Calculated properties

CaMg3N6Sb2 in P1 / DFT-PBEsol (remark: doubtful: two programs disagree under PBEsol) / energy of formation -0.5 eV per atom
VW in Pm-3m / DFT (r2SCAN) / plasma frequency 7.79 eV / rms Fermi velocity 6.07 ×10⁵ m/s / resistivity times mean free path 5.76 ×10⁻¹⁶ Ω m²
AgInO4Zn2 in I-42m, -3% uniaxial strain along [110] / DFT (r2SCAN) / volume 14 Å³ per atom
GaSbO3 in R-3 / r2SCAN+rVV10 shifted to the HSE06 gap / refractive index at long wavelengths 1.98 / electronic permittivity 3.92 / refractive index at 589 nm 2.04 / birefringence at long wavelengths 0.112 / birefringence at 589 nm 0.125 / Abbe number 24
Cs3LiNp3Se8 in R-3m / r2SCAN+rVV10 / energy of formation -1.6 eV per atom
MgLaCuAsP in Cm / vdW-DF2 (remark: doubtful) / mean electron mass 0.54 electron masses
post-perovskite GeMgO3 in Cmcm, Ge-on-Mg antisite defect (Ge_Mg) / r2SCAN with HSE06 band edges (remark: further charges may be stable) / emission width at 300 K (hole capture at charge 0) 0.70 eV
InLu2 in P6_3/mmc, (0001) facet, top layer half a plane of Lu, then LuIn / DFT (r2SCAN) / surface energy 1.3 J/m²
Fr2NaMgF6 in Fm-3m / DFT (r2SCAN) / nearest neighbours (Mg–F) 2.01 Å / nearest neighbours (Na–F) 2.37 Å / nearest neighbours (Fr–F) 3.10 Å
amorphous Sc2O3, Ge on Sc's site, mean over sites / hybrid DFT (HSE06) (remark: this method failed its lab check; a learned potential made the glass) / transition level above valence band (+1/0) 4.31 eV / transition level below conduction band (+1/0) 1.18 eV / transition level above valence band (0/-1) 2.93 eV / transition level below conduction band (0/-1) 2.55 eV / transition level above valence band (+1/-1) 3.62 eV / transition level below conduction band (+1/-1) 1.86 eV
Be2Cl8RbU in R-3 / r2SCAN+U / mean Bader charge (Rb) 0.90 e / mean Bader charge (Be) 1.73 e / mean Bader charge (U) 2.18 e / mean Bader charge (Cl) -0.82 e
podlesnoite (BaC2Ca2F2O6), Ba monovacancy (V_Ba) / DD-RSH-CAM (remark: further charges may be stable) / transition level above valence band (0/-1) 2.21 eV / transition level below conduction band (0/-1) 7.72 eV / transition level above valence band (-1/-2) 2.93 eV / transition level below conduction band (-1/-2) 7.01 eV
BrClSeSn2 in P2/c / r2SCAN+rVV10 / electron density of states mass 0.35 m_e / effective density of conduction states at 300 K 5.2e+18 per cm³ / distance to the next conduction band 0.60 eV / hole mass 0.31 m_e / hole density of states mass 0.37 m_e / effective density of valence states at 300 K 5.7e+18 per cm³
ruthenium monosilicide (110) deposited on gallium phosphide (110) / r2SCAN+rVV10 with HSE06 band edges / valence offset (film less substrate) 0.98 eV / conduction offset (film less substrate) -0.54 eV
CuGa6Zn2 in R3 / DFT (r2SCAN) / electrons per atom (filled shells, Cu 3d) 9.7 / band centre from the Fermi level (filled shells, Cu 3d) -3.64 eV / electrons per atom (filled shells, Zn 3d) 9.9 / band centre from the Fermi level (filled shells, Zn 3d) -7.69 eV / electrons per atom (filled shells, Ga 4s) 1.3 / band centre from the Fermi level (filled shells, Ga 4s) -5.76 eV
GexCd1−xTe (x = 0.867) in R3m, random solid solution / r2SCAN+rVV10 (remark: The semilocal gap was 0.05 eV narrower at other k-points than at the end members' valleys, so the gap is too wide by about that) / mean nearest neighbour distances (Ge–Te) 3.02 Å / mean nearest neighbour distances (Cd–Te) 3.05 Å
Rh3Zn2Sn in P-3m1 / DFT (r2SCAN) / electron phonon coupling lambda 0.07 / three lowest branches share of lambda 35 % / superconducting temperature 0.00 K / superconducting temperature anisotropic 0.00 K / Sommerfeld coefficient with phonon enhancement 3.9 mJ/(K² mol of formula units) / states of both spins at Fermi level 0.26 per eV per atom
BaMg2P2 in P-3m1, n-type carriers / r2SCAN + SOC / Seebeck coefficient at 300 K (doping 1e+18 per cm³) -527 μV/K / Seebeck coefficient at 300 K (doping 1e+19 per cm³) -330 μV/K / Seebeck coefficient at 300 K (doping 1e+20 per cm³) -150 μV/K / Seebeck coefficient at 300 K (doping 1e+21 per cm³) -43 μV/K
InN6Sc4Y in C2/m / DFT-PBEsol / energy of formation -1.6 eV per atom
KSScSe in R3m, at 300 K / DFT (r2SCAN) / frequency below which heat is carried in 100 nm grains (50%) 87 cm-1 / frequency below which heat is carried in 100 nm grains (90%) 185 cm-1
Fe2Ni2Cu in C2/m / DFT (r2SCAN) / interband ε2 (3 eV) 14 / interband ε2 (5 eV) 5.9
Ir3Sc4Zn in R-3m, (10-11) facet, top layer half a plane of Zn, then Sc / DFT (r2SCAN) / surface energy 1.7 J/m²
AcLaS2Se2Tl2 in P2/m, +0.75% shear strain between [010] and [100] / HSE12 / calculated band gap 2.8 eV
BiKO6RaTe in P4/nmm / DFT (r2SCAN) / energy of formation -1.8 eV per atom